{"formula": "Sc2InYN4", "sg": "P2/m, #10", "xc": "DFT-LDA", "unit-cell volume [Å³]": 96.66, "number of formula units Z": 1, "volume per atom [Å³]": 12.08}
{"formula": "NaO", "sg": "P63/mmc, #194", "xc": "DFT (PBEsol)", "unit-cell volume [Å³]": 99.00, "number of atoms in the cell": 8}
{"formula": "SrCaAl2O5", "sg": "Cm, #8", "xc": "DFT (PBEsol)", "unit-cell volume (Z = 4) [Å³]": 427.1}
{"formula": "AuBe", "sg": "Pm-3m, #221", "xc": "DFT (PBE)", "unit cell volume (2 atoms) [Å³]": 25.98, "volume per atom [Å³]": 12.99}
{"formula": "HfSi2S6", "sg": "P-31m", "xc": "rev-vdW-DF2", "conventional cell volume (Z = 1) [Å³]": 180.2, "volume per atom [Å³]": 20.02}
{"formula": "Nb2Ir2GaAs", "sg": "I-42d, #122", "xc": "r2SCAN meta-GGA", "conventional cell volume [Å³]": 430.6, "number of formula units Z": 4}
{"formula": "NaLi2S9", "sg": "Imm2", "xc": "MACE-MPA-0 (machine-learned potential)", "remark": "doubtful: it relaxed to a cell whose proportions differ from the given one's by over 8%", "cell volume V (24 atoms) [Å³]": 530.3}
{"formula": "Y2Ni6B", "sg": "Fm-3m, #225", "xc": "r2SCAN+rVV10", "volume of the conventional unit cell (Z = 4) [Å³]": 464.3}